DFT results

When tetragonal Ta-Nb-Au compound TaNbAu (#129) is calculated with HSE12, the calculated E_gap is 0.00 eV.
When cubic Sc-Mg-Zr-Ir compound ScMgZrIr (#216) is calculated with DFT (r2SCAN), the calculated E_gap is 0.00 eV.
We ran hybrid DFT (HSE06) on monoclinic As1 Ge1 P1 Zn1 (#9) and found that its calculated E_gap is 1.61 eV.
We ran hybrid DFT (HSE06) on CeS2I2 (P-1) and found that its calculated E_gap is 1.66 eV.
When TaMnFe (Imma) is calculated with DFT (r2SCAN), the calculated E_gap is 0.00 eV.
When monoclinic CaY2Ag2O5 (calcium yttrium silver oxide) (#11) is calculated with DFT (r2SCAN), the calculated E_gap is 2.88 eV.
We ran hybrid DFT (HSE06) on orthorhombic Na2S5 (sodium sulfide) (#62) and found that its calculated E_gap is 2.80 eV.
When orthorhombic Cs1 Dy1 S4 Si1 (#19) is calculated with DFT (r2SCAN) (remark: 4f levels left out), the calculated E_gap is 3.31 eV.
When a random alloy of ZnSe0.745S0.255 (F-43m) is calculated with hybrid DFT (HSE06), the calculated E_gap is 2.60 eV.
When rhombohedral SrCdSn2O6 (strontium cadmium tin oxide) (#146) is calculated with hybrid DFT (HSE06), the calculated E_gap is 3.27 eV.
When ZrTiAg (I4mm) (-1% uniaxial strain along [100]) is calculated with hybrid DFT (HSE06), the calculated E_gap is 0.00 eV.
We ran DFT-PBEsol on rhombohedral C7 Si4 Ti3 (#160) (pressure: 3 GPa) and found that its calculated E_gap is 0.84 eV.
We ran hybrid DFT (HSE06) on Eu2NI (R-3m) and found that its calculated E_gap is 0.76 eV.
When tetragonal Li-Nb-Co-Al compound LiNbCoAl (#131) is calculated with DFT (r2SCAN), the calculated E_gap is 0.00 eV.
We ran vdW-DF-cx on trigonal S1 Se2 Zn3 (#157) and found that its calculated E_gap is 1.56 eV.
We ran G0W0 with spin-orbit coupling on hexagonal Li2TaNbO4 (lithium tantalum niobium oxide) (#187) and found that its calculated E_gap is 2.26 eV.
When NbNi2Si2 (I4/mmm) (on the lattice of ZrNi2Si2) is calculated with HSEsol, the calculated E_gap is 0.00 eV.
When tetragonal Nb2Se (niobium selenide) (#129) is calculated with hybrid DFT (HSE06), the calculated E_gap is 0.00 eV.
We ran r2SCAN+U on tetragonal Ba1 Ni4 O16 Sr1 V4 (#120) and found that its calculated E_gap is 3.25 eV.
We ran DFT (r2SCAN) on BaLaMg4 (F-43m) and found that its calculated E_gap is 0.00 eV.
We ran hybrid DFT (HSE06) on rhombohedral NaBiF6 (sodium bismuth fluoride) (#148) and found that its calculated E_gap is 5.37 eV.
When orthorhombic Cl3 Cs2 F1 Ge1 (#62) is calculated with DD-r2SCANH with spin-orbit coupling, the calculated E_gap is 5.38 eV.
When monoclinic TiV2O7 (titanium vanadium oxide) (#12) is calculated with hybrid DFT (HSE06), the calculated E_gap is 2.59 eV.
We ran hybrid DFT (HSE06) on BiGeSbO5 (Cc) and found that its calculated E_gap is 3.78 eV.